Simulation summary

crystal; theory; remark; result
TaNi2Ga/6H-SiC(000-1) contact; r2SCAN with HSE06 band edges; this method failed its lab check; "n-type SBH 1.01 eV; p-type SBH 1.90 eV"
Au(100) (Fm-3m)/YNiBi(100) (F-43m); r2SCAN+rVV10 with HSE06 band edges; this method failed a lab check: a barrier's change between two metals on one substrate; "n-type SBH 0.22 eV; p-type SBH 0.00 eV"
CuPd(110) on HfO2(100) (polar orthorhombic hafnia structure); r2SCAN+rVV10 with HSE06 band edges; -; n-type SBH 2.16 eV
Pm-3m YPd3(100) on Fm-3m CaS(100); r2SCAN+rVV10 with HSE06 band edges; this method failed a lab check: a barrier's change between two metals on one substrate; "n-type SBH 0.90 eV; p-type SBH 2.50 eV"
Mo(110) (Im-3m)/AlPO4(0001) (P3121); r2SCAN+rVV10 with HSE06 band edges; this method failed a lab check: a barrier's change between two metals on one substrate; "n-type SBH 2.98 eV; p-type SBH 4.87 eV"
ErSb(100) (Fm-3m)/LiI(100) (Fm-3m); r2SCAN+rVV10 with HSE06 band edges; "this method failed a lab check: a barrier's change between two metals on one substrate; 4f levels left out"; "n-type SBH 2.24 eV; p-type SBH 2.73 eV"
Au(111) (Fm-3m)/YNbO4(010) (C2/c); r2SCAN+rVV10 with HSE06 band edges; this method failed a lab check: a barrier's change between two metals on one substrate; "n-type SBH 1.47 eV; p-type SBH 3.71 eV"
Co(0001) on top of TiO2-terminated SrTiO3(001); r2SCAN+rVV10 with HSE06 band edges; -; n-type SBH 0.39 eV
RuO2(110) (P42/mnm)/CuPN2(101) (I-42d); r2SCAN+rVV10 with HSE06 band edges; this method failed a lab check: a barrier's change between two metals on one substrate; "n-type SBH 2.01 eV; p-type SBH 1.28 eV"
PtSe2(0001) (P-3m1)/Nb2O5(001) (C2/c); r2SCAN+rVV10 with HSE06 band edges; this method failed a lab check: a barrier's change between two metals on one substrate; "n-type SBH 0.369 eV; p-type SBH 3.74 eV"
Ag(100) (Fm-3m)/BaO(100) (Fm-3m); r2SCAN+rVV10 with HSE06 band edges; this method failed a lab check: a barrier's change between two metals on one substrate; "n-type SBH 1.45 eV; p-type SBH 1.77 eV"
K/InAlP2(110) contact; r2SCAN with HSE06 band edges; "this method failed a lab check: a barrier's change between two contacts on one III–V crystal; this method failed a lab check: a barrier's change between two nitrides or other such compounds on Si or Ge"; "n-type SBH 1.21 eV; p-type SBH 1.02 eV"